Computed values

Ca$_2$La$_6$CoRu (space group Fm$\bar{3}$m) | r2SCAN | spontaneous magnetization: 0.013 T | spin polarization of the density of states at the Fermi level: 5 %
delafossite copper aluminum oxide (space group R$\bar{3}$m), point defect Ti$_{Cu}$, 1 out of 13 | sX-LDA | calculated largest spacing between adjacent energy levels near the Fermi level: 1.495 eV | calculated HOMO-LUMO gap: 1.268 eV | net μ$_{spin}$ per cell: 3 Bohr magnetons | maximum spin magnetic moment on a single atom: 1.792 Bohr magnetons
Zn$_2$BiSbO$_6$ (space group R$\bar{3}$) | HSE06 | cell volume per atom: 13.1 Å³/atom
YInGaAlN4 (space group Pm) | r2SCAN+D3(BJ) | calculated VBM–CBM gap: 1.56 eV
calcium zirconate, (010) slab, film thickness ~10 Å, plane indexed on the ordered lattice | HSE06 | electron affinity (EA): 1.17 eV
Nb$_2$RuB$_2$ (space group P4/mnc) | r2SCAN | C11: 505 GPa | C12: 149 GPa | C13: 204 GPa | C33: 423 GPa | C44: 177 GPa | C66: 171 GPa
Y$_4$CoAt$_5$ (space group C2/m) | r2SCAN+rVV10 | zz component of the Co electric-field-gradient tensor in its principal axis system: -3.97 ×10²¹ V/m² | asymmetry parameter of the electric field gradient at Co: 0.55 | Co NQCC (absolute value): 40.3 MHz | frequency of the uppermost Co NQR line: 8.37 MHz
Pb$_2$PdF$_6$ (space group Cmce) | r2SCAN | splitting of the top two valence bands: 0.00 eV
Y$_2$InP (space group R$\bar{3}$m), neutral point defect Y$_{In}$, 28-atom supercell | vdW-DF3-opt1 | density of states within about 0.4 eV of the Fermi energy: 0.647 states/eV per atom
Ga$_3$AsTe$_2$Se (space group Cm) | r2SCAN with spin–orbit coupling (remark: The undoped crystal's own electrons and holes change the coefficient by 10 μV/K or more up to 10¹⁸ per cm³ at 900 K, and the second set's often at heavier doping and lower temperature too. Those values hang on the gap, and on giving electrons and holes the same relaxation time. r2SCAN usually makes a gap too narrow. HSE06 gives these bands a gap of 1.31 eV) | intrinsic S at T = 600 K (DOS scattering model): -685 uV/K | intrinsic S at T = 900 K (DOS scattering model): -459 uV/K
NaLiO (space group P4/nmm) | r2SCAN | number of electrons in occupied 2p states per O atom: 5.5 | occupied O 2p band centre relative to the VBM: -1.01 eV
Au$_2$In$_3$Sn (space group P$\bar{4}$m2) | PBEsol (remark: without LO-TO splitting) | highest Γ-point phonon frequency: 147 cm-1
film of AlAs(111)A on BiF$_3$(101) | r2SCAN+rVV10 | ideal work of separation: 1.45 J/m² | shortest distance across the interface: 1.72 Å | interfacial dipole: 0.10 eV
In$_5$As$_4$Sb (space group R3m), 1.5 GPa | PET-OMAD-S (machine-learned potential) | cell volume per atom: 28.7 Å³/atom
Sc$_4$HfCo$_5$ (space group P4/mmm) | r2SCAN | rigidity modulus: 69.9 GPa | Young's modulus of elasticity: 173 GPa | Poisson's ratio σ: 0.24 | density: 6.97 g/cm3 | bulk modulus: 111 GPa | elastic anisotropy index Aᵁ: 0.03
Ba$_6$SrZr(BO$_3$)$_6$ (space group R$\bar{3}$), point defect V$_{B}$ | HSE06 | charge-state transition level (+2/+1) referenced to the VBM: 0.44 eV | charge-state transition level (+2/+1) under the CBM: 5.44 eV | charge-state transition level (+1/0) referenced to the VBM: 1.47 eV | charge-state transition level (+1/0) under the CBM: 4.40 eV | charge-state transition level (0/-1) referenced to the VBM: 2.44 eV | charge-state transition level (0/-1) under the CBM: 3.44 eV
ZrFe2Si2 (space group I4/mmm), (103) surface, slab: large | RPBE (remark: relaxed again to a c axis 11% shorter than its try's) | RPBE ΔE$_{ads}$(*H): -0.15 eV | RPBE ΔE$_{ads}$(*N): -0.24 eV | difference in energy of adsorption (H minus N) at the GGA-RPBE level: 0.09 eV
LiAsF$_6$·H$_2$O (space group Imma) | r2SCAN | electron–LO-phonon coupling constant α$_e$: 4.60 | polaron binding energy E$_{pol}$ (electron): 290 meV | polaron-renormalized electron effective mass: 3.1 m_e | hole polaron coupling constant (Froehlich alpha): 13.7 | average energy of the polar longitudinal-optic modes: 59 meV
NaZn2GaO4 (space group I-42m) | PBEsol | formation energy per atom: -1.68 eV/atom
hafnium germanate (space group C2/c) | HSE06@PBE | calculated largest spacing between adjacent energy levels near the Fermi level: 6.257 eV | calculated HOMO-LUMO gap: 6.257 eV
Ti$_2$Te$_3$Se (001) (space group Pm), outermost layer Te, subsurface Se and, on the other side, outermost layer 2 Te, subsurface 2 Ti | r2SCAN+rVV10 | mean surface excess energy per unit area: 0.18 J/m² | work of cleavage: 22.3 meV/Å^2 | average tensile surface stress (τ$_{11}$ + τ$_{22}$)/2: 0.1 N/m
CdGeTeO$_6$ (space group P312) | PBEsol | lowest q = 0 optical phonon frequency ν$_{opt}$ (minus sign if imaginary): 123.8 cm-1 | ε$_∞$ (isotropic average): 4.181 | isotropically averaged refractive index n(λ → ∞): 2.045 | signed birefringence (n$_ε$ − n$_ω$): -0.151
Na$_3$RuH$_7$ (space group P4$_2$/mnm) | r2SCAN | average QTAIM atomic volume of Na: 9.6 Å3 | average QTAIM atomic volume of Ru: 17.2 Å3 | average QTAIM atomic volume of H: 10.2 Å3
Mg14GaBi (space group Amm2) | r2SCAN | number of electrons in occupied 6p states per Bi atom: 4.3 | occupied Bi 6p band center relative to the Fermi level: -3.43 eV